Simulation summary

Task: estimate the DFT-r2SCAN result for monazite-type praseodymium orthovanadate.
Answer: density ρ 5.21 g/cm³ and ΔE vs. competing phases 23 meV/atom
Experimentally, PrVO4 (I41/amd) has a density of 4820 kg/m³.

Q: What does DFT-r2SCAN give for a-W38Mo36B26 (at.%) (remark: a learned potential made the glass)?
A: The density ρ is 13.152 g/cm³, the mean coordination is 12.013, the bond length averaged over all bonds is 2.689 Å and the energy of formation from the elements is 0.082 eV atom⁻¹.

Task: estimate the r²SCAN+U result for Ca3Cu2V3O12 (Fddd).
Answer: density ρ 4.12 g/cm³

Task: estimate the r²SCAN+rVV10 result for ZnAlAsS (R3m, #160).
Answer: density ρ 3.93 g/cm³, ΔE vs. competing phases 2 meV/atom and cohesive energy per atom 3.67 eV atom⁻¹